Computed values

| Formula | Space group | Case | Functional | Result |
|---|---|---|---|---|
| Cd₃Ca₂SrO₆ | #12 | - | HSE06 | volume 13.9 Å³/atom |
| Ni₉Pt₂Co | #164 | under biaxial strain of -1% in the (0001) plane | PBEsol+DMFT | largest lasting moment of a d shell in the paramagnet 1.605 μB; largest instantaneous moment of a d shell 1.879 μB |
| W2FePt | P4/mmm | - | r2SCAN | net magnetic moment 0.00 μB/atom |
| BiInAu₃ | #11 | - | r2SCAN | mean Bader charge (Au) -0.48 e; mean Bader charge (In) 0.78 e; mean Bader charge (Bi) 0.66 e |
| CaNa₂SiSe₄ | #121 | - | N12 | lowest optical phonon at the zone centre (negative if imaginary) 61.05 cm⁻¹; mean electronic relative permittivity 5.582; long-wavelength refractive index (mean over directions) 2.362; birefringence (extraordinary less ordinary index) 0.074 |
| Be2Sn2As3P | C2 | - | strained cells' stresses (r2SCAN+rVV10) | longitudinal modulus, as AMSET was given it 138 GPa |
| PdN₂O₆ | #14 | (101̄) face, terminated by a half layer of O over N, O, a half layer of O, a half layer of O, Pd, N, O, a half layer of O and 2 O | r2SCAN+rVV10 | calculated gap at face 1.84 eV |
| tetragonal SnO (001)/cubic Lu₂O₃ (100) heterojunction | - | - | r2SCAN+rVV10 with HSE06 band edges | valence offset (film less substrate) 2.29 eV; conduction offset (film less substrate) -3.19 eV |
| ZnAl4 | R-3m | (0001) surface | the study of adsorption in HSE06 (starting from r2SCAN's structures) | adsorption energy of O by HSE06 0.36 eV |
| AuAgLa₂ | #26 | - | r2SCAN | states at the Fermi level 0.62 per eV per atom |
| Ge₂S₃H₂ | #148 | (0001) biaxial strain, ε∥ = +1.5%, ε⊥ = 0 | evGW@r2SCAN | calculated band gap 5.30 eV |
| YSeO₃Cl | #62 | - | r2SCAN | energy above hull 0.0 meV/atom; cohesive energy 4.97 eV/atom; density 3.75 g/cm³ |
| Hf2ZrNi4As4 | Pm | - | r2SCAN | shear modulus 69.6 GPa; Young's modulus 181 GPa; Poisson ratio 0.30; density 9.33 g/cm³; hydrostatic bulk modulus 147 GPa; universal anisotropy index 0.09 |
| C₂H₄N₈O₂Rb₂ | #14 | - | r2SCAN+rVV10 | bulk over shear modulus 2.85; longitudinal sound speed 3.93 km/s; transverse sound speed 1.92 km/s; mean sound speed 2.16 km/s; Debye temperature 278 K; minimum lattice thermal conductivity 0.81 W/(m K) |
| NiPt₃Co₂ | #164 | (0001) face, film thickness 12.9 Å | PBEsol | work function 5.24 eV |
| Sb₂Te₃ | #164 | - | HSE06 with spin–orbit coupling | undoped conductivity over relaxation time (a, 300 K) 0.033 ×10¹⁸ per Ω m s; undoped conductivity over relaxation time (a, 600 K) 0.50 ×10¹⁸ per Ω m s; undoped conductivity over relaxation time (a, 900 K) 1.9 ×10¹⁸ per Ω m s; undoped conductivity over relaxation time (c, 300 K) 0.0060 ×10¹⁸ per Ω m s; undoped conductivity over relaxation time (c, 600 K) 0.12 ×10¹⁸ per Ω m s; undoped conductivity over relaxation time (c, 900 K) 0.54 ×10¹⁸ per Ω m s |
| CuLaBaTeSe₂ | #63 | holes | HSE06 with spin–orbit coupling | Seebeck coefficient at 300 K (doping 1e+18 per cm³) 437 μV/K; Seebeck coefficient at 300 K (doping 1e+19 per cm³) 246 μV/K; Seebeck coefficient at 300 K (doping 1e+20 per cm³) 105 μV/K; Seebeck coefficient at 300 K (doping 1e+21 per cm³) 32 μV/K |
| Ti₃PbO₇ | #11 | - | r2SCAN | specific heat at 300 K 0.464 J/(g K) |
| AuCuMg₂As₂ | #6 | - | r2SCAN | shear modulus 28.4 GPa; Young's modulus 76.7 GPa; Poisson ratio 0.35; density 6.86 g/cm³; hydrostatic bulk modulus 85.7 GPa; universal anisotropy index 1.5 |
| Sc₂NS | #166 | - | SevenNet-l3i5 (machine-learned potential) | elastic constant C44 88.78 GPa; Poisson's ratio (Hill average) 0.232; longitudinal speed of sound in a polycrystal 7.618 km/s; transverse speed of sound in a polycrystal 4.498 km/s; elastic Debye temperature 610.7 K |
| Co₅FrSe₈ | #12 | - | r2SCAN | states at Fermi level with spin-orbit coupling 0.12 per eV per atom |
| BiAcK₂Te₄ | #10 | - | PET-MAD-S 1.6 (machine-learned potential) | lowest optical phonon at the zone centre (negative if imaginary) 24.85 cm⁻¹ |
| Pd(111) on La2SiO5(100) (X1 oxyorthosilicate structure) | - | - | r2SCAN+rVV10 | spacing 2.27 Å |
| Zr2Mo3Ir | R-3m | +3% shear strain between [11-20] and [1-100] | r2SCAN | lowest optical phonon at the zone centre (negative if imaginary) 108.4 cm⁻¹ |